DFT results

r2SCAN+rVV10 predicts that AgMg<sub>2</sub>GaSe<sub>4</sub> (I-42m, No. 121) has an electron effective mass m* of 0.18 m₀.
r²SCAN predicts that RbNaCd<sub>3</sub>O<sub>4</sub> (Cm, No. 8) has a Bader volume averaged over Rb sites of 24.9 Å^3, a Bader volume averaged over Na sites of 8.6 Å^3, a Bader volume averaged over Cd sites of 18.2 Å^3 and a Bader volume averaged over O sites of 16.3 Å^3.
HSE06 gives Cs3K2AuSb2 (R-3m) a calculated minimum vertical gap between the valence and conduction bands of 2.01 eV, a calculated electronic band gap E<sub>g</sub> with SOC included of 1.61 eV and a calculated direct band gap with SOC of 1.71 eV.
r²SCAN predicts that SrYAuSi3 (Fmmm) has an ε′(633 nm) of 13 and an imaginary permittivity ε″ at 633 nm of 17.
r²SCAN gives CaLaIrPd (F-43m, No. 216) a reflectance at 450 nm of 49 %, a reflectance at 550 nm of 53 %, a reflectance at 633 nm of 57 % and a reflectance at 650 nm of 57 %.
r²SCAN gives Pt<sub>2</sub>NiSn (P4/mmm, No. 123) a Bader volume averaged over Pt sites of 17.9 Å^3, a Bader volume averaged over Ni sites of 11.2 Å^3 and a Bader volume averaged over Sn sites of 13.9 Å^3.
r2SCAN+rVV10 predicts that GdYBi<sub>16</sub>As<sub>6</sub>Te<sub>18</sub> (P1, No. 1) has a formation energy per atom of -0.3 eV per atom.
r2SCAN with HSE06 band edges gives a substitutional Mo impurity at the Ta site (Mo_{Ta}) in barium tantalum fluoride BaTaF7 (Pa-3, cubic) (remark: Its formation energy is below zero at every Fermi level, so either the crystal takes up this defect in bulk, or a competing phase that would limit it isn't listed) a ZPL energy for hole capture by the 0 charge state of 4.08 eV, a Franck–Condon shift for hole capture at charge 0 of 1.35 eV, an avg. phonon energy (h⁺ capture at q = 0) of 58 meV, a lower bound on the Huang–Rhys factor S for hole capture in charge state 0 of 23.1, a classical barrier height E<sub>b</sub> for nonradiative h⁺ capture at q = 0 of 1.38 eV and a peak emission energy E<sub>em</sub> for hole capture at charge 0 (if radiative) of 2.73 eV.
HSE06 gives a H interstitial next to N on the O site in zircon-type HfSiO<sub>4</sub> (remark: N_O–H_i(-2) is lower with its parts further apart) a total magnetic moment in charge state -2 of 0 Bohr magnetons.
HSE06 gives an O self-interstitial in a-O<sub>66.67</sub>Hf<sub>33.33</sub> (mean over sites) (remark: this method failed its lab check; a learned potential made the glass) a transition level ε(0/2-) measured from the VBM of 1.84 eV and a transition level ε(0/2-) measured down from the CBM of 3.78 eV.
PBEsol+DMFT gives Mn on the Ir site in CrIr<sub>3</sub> (Pm-3m, No. 221) (1 in 24) a largest screened d-shell local moment in the paramagnetic phase of 2.433 Bohr magnetons and a max. instantaneous d moment of 2.974 Bohr magnetons.
r2SCAN+rVV10 shifted to the HSE06 gap predicts that ordered WTe<sub>1.5</sub>Se<sub>0.5</sub> (P-6m2, No. 187) has a calculated absorption onset relative to the band gap of 0.82 eV, an energy at which direct absorption first reaches 10 per micrometre of 1.75 eV, a linear absorption coefficient (direct transitions, 589 nm) of 23 per μm and a maximum theoretical PV efficiency for a 0.5-micrometer-thick absorber (direct absorption only) of 9.1 %.